DFT results

1. Nb4SiC3 MAX phase: r²SCAN phonon contribution to the resistivity at T = 300 K along the best-conducting axis 36.76 μΩ-cm
2. tetragonal Ti3Si2 in P4/mbm, tetragonal: r²SCAN phonon contribution to the resistivity at T = 300 K along the best-conducting axis 21.26 μΩ-cm